First-principles data

Task: estimate the HSE result for Ag$_{2}$ZnSiS$_{2}$Se$_{2}$ (space group Fmm2, #42).
Answer: volume of the unit cell (Z = 4) 726.7 Å³

Task: estimate the HSE result for Ca$_{4}$MgSe$_{5}$ (space group R$\bar{3}$m, #166).
Answer: volume of the unit cell (hexagonal axes) 749.9 Å³ and number of atoms in the cell 30

Task: estimate the r²SCAN result for Cu$_{2}$InAlS$_{4}$ (space group I$\bar{4}$, #82).
Answer: volume of the unit cell 315.8 Å³ and number of formula units Z 2

Task: estimate the MACE-MPA-0 (machine-learned potential) result for YTe (space group P6$_{3}$/mmc, #194).
Answer: volume of the unit cell (Z = 2) 119.1 Å³

Q: What does DFT-LDA give for Co$_{2}$FeGa (space group Fm$\bar{3}$m, #225)?
A: The volume of the unit cell (16 atoms) is 172.9 Å³.

Q: What does PET-OMat-S+D3(BJ) (machine-learned potential) give for AlBP2 (space group P-6m2)?
A: The volume of the unit cell is 77.00 Å³ and the number of atoms in the cell is 4.

Q: What does CAM-B3LYP give for BaSr$_{3}$S$_{4}$ (space group Cmmm, #65)?
A: The volume of the unit cell is 469.0 Å³ and the number of formula units Z is 2.

Q: What does GGA-PBE give for Li$_{4}$Zn$_{4}$As$_{3}$P (space group P$\bar{4}$3m, #215)?
A: The volume of the unit cell (12 atoms) is 207.0 Å³ and the volume per atom is 17.25 Å³.

Q: What does r²SCAN give for Co$_{3}$P (space group Cmcm, #63)?
A: The volume of the unit cell (Z = 4) is 167.0 Å³ and the volume per atom is 10.44 Å³.

Task: estimate the PET-MAD-S 1.6 (machine-learned potential) result for ordered In$_{0.5}$Al$_{0.5}$N (space group R3m, #160).
Answer: volume of the unit cell (hexagonal axes, 24 atoms) 310.5 Å³

Task: estimate the DFT-LDA result for Pb2Si6C7Ge (space group P3m1).
Answer: volume of the unit cell 211.1 Å³ and number of atoms in the cell 16

Q: What does r²SCAN give for Y$_{5}$NiS$_{4}$ (space group C2/m, #12)?
A: The volume of the unit cell (Z = 2) is 429.6 Å³.

Task: estimate the PET-MAD-S 1.6 (machine-learned potential) result for In$_{7}$P$_{3}$As$_{3}$Sb (space group R3m, #160).
Answer: volume of the unit cell (hexagonal axes, Z = 3) 1179 Å³ and volume per atom 28.07 Å³

Task: estimate the HISS+SOC result for CuNiAgIn$_{2}$ (space group Cm, #8).
Answer: volume of the unit cell 174.9 Å³ and number of atoms in the cell 10

Task: estimate the PET-OMat-S (machine-learned potential) result for FeNi$_{4}$Pt (space group Amm2, #38).
Answer: volume of the unit cell 141.9 Å³ and number of formula units Z 2

Q: What does CHGNet 0.3.0 (machine-learned potential) give for wurtzite CdS (space group P6$_{3}$mc, #186)?
A: The volume of the unit cell (Z = 2) is 104.9 Å³.